Calculated properties

Mg8Sn2Bi (C2/m) / r2SCAN / ε″ (interband, 0.5 eV): 87 / ε″ (interband, 0.75 eV): 64 / ε″ (interband, 1 eV): 48 / ε″ (interband, 1.25 eV): 42 / ε″ (interband, 1.5 eV): 39 / ε″ (interband, 2 eV): 30
Zn2IrRh (Fm-3m) / r2SCAN / ε″ (interband, 0.5 eV): 26 / ε″ (interband, 0.75 eV): 18 / ε″ (interband, 1 eV): 9.0 / ε″ (interband, 1.25 eV): 6.6 / ε″ (interband, 1.5 eV): 6.4 / ε″ (interband, 2 eV): 8.8
Y2ScP3 (I4/mmm) / r2SCAN / ε″ (interband, 0.5 eV): 1.2 / ε″ (interband, 0.75 eV): 1.0 / ε″ (interband, 1 eV): 6.6 / ε″ (interband, 1.25 eV): 12 / ε″ (interband, 1.5 eV): 13 / ε″ (interband, 2 eV): 12
Pt7LaSb2P2 (I4/mmm) / r2SCAN / ε″ (interband, 0.5 eV): 65 / ε″ (interband, 0.75 eV): 36 / ε″ (interband, 1 eV): 47 / ε″ (interband, 1.25 eV): 43 / ε″ (interband, 1.5 eV): 28 / ε″ (interband, 2 eV): 22